Simulation summary

NaBC (P6₃/mmc) was studied in r²SCAN, where its cell volume equals 56.70 Å³ and its number of formula units Z equals 2.
Within r²SCAN, GaAl₃O₆ (R-3) is found to have a unit-cell volume (hexagonal axes) of 277.7 Å³ and a number of formula units Z of 3.
Pt3P4 (P1) was studied in r2SCAN+rVV10, where its cell volume (Z = 8) equals 880.9 Å³ and its volume per atom equals 15.73 Å³.
Within r²SCAN, Sr₂Cu₃O₅ (Immm) is found to have a cell volume V of 248.6 Å³ and a number of atoms in the cell of 20.
Al₂OSe₂ (Imm2) was studied in r²SCAN, where its cell volume equals 230.6 Å³ and its number of atoms in the cell equals 10.
Within r²SCAN, CuMnN (P4/mmm) is found to have a volume of the unit cell of 31.59 Å³, a number of formula units Z of 1 and a volume per atom of 10.53 Å³.
TaMo₇Ge₄Si₁₂ (P4/mmm) was studied in r²SCAN, where its cell volume (24 atoms) equals 333.6 Å³.
Within r²SCAN, YCuTeS (R-3m) is found to have a unit cell volume (hexagonal axes, 24 atoms) of 568.3 Å³.
Pt₅HgAs (P4/mmm) was studied in r2SCAN+rVV10, where its cell volume V equals 114.5 Å³ and its number of formula units Z equals 1.
CCl₃F₃Si (C2/m) was studied in rVV10, where its unit cell volume equals 645.1 Å³ and its number of atoms in the cell equals 32.
Within r2SCAN+rVV10, TiNb₁₂Se₂₅ (R3m) is found to have a volume of the conventional unit cell (hexagonal axes, Z = 6) of 5016 Å³.
Ni₂₀Zn₂GaB₆ (Fm-3m) was studied in GGA-PBE, where its volume of the unit cell (Z = 4) equals 1154 Å³.
Within PET-OMat-S (machine-learned potential), Au₅InSb (P4/mmm) is found to have a conventional cell volume (Z = 1) of 146.4 Å³.
1T-NbSe₂ was studied in DFT-LDA, where its volume of the unit cell equals 60.67 Å³ and its number of formula units Z equals 1.
La₂SbBi (R-3m) was studied in PET-OMat-S (machine-learned potential), where its unit cell volume (hexagonal axes) equals 432.4 Å³ and its number of formula units Z equals 3.
TiH₂Br₂ (Cmmm) was studied in PBE+D3(BJ), where its unit cell volume (10 atoms) equals 220.9 Å³ and its volume per atom equals 22.09 Å³.
Within Stillinger-Weber (force field), CdZn3S4 (P-4m2) is found to have a cell volume V (8 atoms) of 167.6 Å³.
Within r2SCAN+rVV10, Ag₂MgGeSe₄ (I-4) is found to have a volume of the conventional unit cell of 406.7 Å³ and a number of formula units Z of 2.
CuPt-ordered Ga₀.₅Al₀.₅As (R3m) was studied in DFT-LDA, where its unit-cell volume (hexagonal axes) equals 266.8 Å³ and its number of atoms in the cell equals 12.
alpha-Ga₂O₃ was studied in GFN1-xTB (tight binding), where its volume of the conventional unit cell (hexagonal axes, Z = 6) equals 312.7 Å³.
C12H10Br2CdN2O4 (P-1) was studied in MACE-MPA-0+D3(BJ) (machine-learned potential) (remark: doubtful: it relaxed to a cell whose proportions differ from the given one's by over 8%), where its unit cell volume equals 369.6 Å³ and its number of atoms in the cell equals 31.
Within mBEEF, cubic Laves phase ZrNi₂ is found to have a volume of the conventional unit cell of 326.4 Å³ and a number of formula units Z of 8.
Within HSE12s, Co₂HfGe₂ (I4/mmm) is found to have a unit-cell volume (10 atoms) of 140.2 Å³.
Within r²SCAN, CaZnCd₂O₄ (P-42m) is found to have a conventional cell volume of 123.4 Å³ and a number of atoms in the cell of 8.